At the DFT-r2SCAN level, Ba2InSn8 (space group P-1) shows a mean Bader charge (Ba) of 1.21 e, a mean Bader charge (In) of 0.04 e and a mean Bader charge (Sn) of -0.31 e.

At the DFT-r2SCAN level, monoclinic Sr5PtAg (space group P21/m) shows a mean Bader charge (Sr) of 0.93 e, a mean Bader charge (Pt) of -2.52 e and a mean Bader charge (Ag) of -2.12 e.

According to DFT-r2SCAN, hexagonal Y3AgAl3Ge2 (space group P-62m) has a mean Bader charge (Y) of 1.57 e, a mean Bader charge (Ag) of -2.02 e, a mean Bader charge (Al) of 0.55 e and a mean Bader charge (Ge) of -2.16 e.

At the DFT-r2SCAN level, orthorhombic Zr3PtP (space group Cmcm) shows a mean Bader charge (Zr) of 1.48 e, a mean Bader charge (Pt) of -2.42 e and a mean Bader charge (P) of -2.01 e.

At the DFT-r2SCAN level, cubic Cu3NiSe4 (space group P-43m) shows a mean Bader charge (Cu) of 0.49 e, a mean Bader charge (Ni) of 0.52 e and a mean Bader charge (Se) of -0.50 e.

At the DFT-r2SCAN level, cubic LaAu2Sn (space group Fm-3m) shows a mean Bader charge (La) of 1.63 e, a mean Bader charge (Au) of -0.91 e and a mean Bader charge (Sn) of 0.18 e.

According to DFT-r2SCAN, hexagonal ScZnGa (space group P-6m2) has a mean Bader charge (Sc) of 1.47 e, a mean Bader charge (Zn) of -0.63 e and a mean Bader charge (Ga) of -0.85 e.

According to DFT-r2SCAN, tetragonal LaAg3Zn (space group I4mm) has a mean Bader charge (La) of 1.53 e, a mean Bader charge (Ag) of -0.46 e and a mean Bader charge (Zn) of -0.15 e.

According to r2SCAN+rVV10, CeHgBr6 (space group P-31m) has a mean Bader charge (Ce) of 2.03 e, a mean Bader charge (Hg) of 0.72 e and a mean Bader charge (Br) of -0.46 e.

At the r2SCAN+rVV10 level, monoclinic Cs2AuZnO (space group P21/m) shows a mean Bader charge (Cs) of 0.76 e, a mean Bader charge (Au) of -0.78 e, a mean Bader charge (Zn) of 0.58 e and a mean Bader charge (O) of -1.33 e.

According to r2SCAN+U+rVV10, CuCo2Cl6 (space group C2/c) has a mean Bader charge (Cu) of 1.00 e, a mean Bader charge (Co) of 1.23 e and a mean Bader charge (Cl) of -0.58 e.

At the r2SCAN+rVV10 level, triclinic C3H9ClN4O7 (space group P-1) shows a mean Bader charge (C) of 0.32 e, a mean Bader charge (H) of 0.35 e, a mean Bader charge (O) of -0.54 e, a mean Bader charge (N) of 0.10 e and a mean Bader charge (Cl) of -0.76 e.

According to r2SCAN+rVV10, orthorhombic ordered BaTe0.75Se0.25 (space group Pmmm) has a mean Bader charge (Ba) of 1.42 e, a mean Bader charge (Te) of -1.41 e and a mean Bader charge (Se) of -1.46 e.

At the r2SCAN+rVV10 level, trigonal Ni2RhTe6 (space group P-31m) shows a mean Bader charge (Ni) of 0.07 e, a mean Bader charge (Rh) of -0.23 e and a mean Bader charge (Te) of 0.01 e.

According to DFT-r2SCAN, orthorhombic MgScRhO4 (space group Imma) has a mean Bader charge (Mg) of 1.75 e, a mean Bader charge (Sc) of 2.08 e, a mean Bader charge (Rh) of 1.31 e and a mean Bader charge (O) of -1.28 e.

According to DFT-r2SCAN, monoclinic Sc2CoSi2 (space group C2/m) has a mean Bader charge (Sc) of 1.52 e, a mean Bader charge (Co) of -0.84 e and a mean Bader charge (Si) of -1.10 e.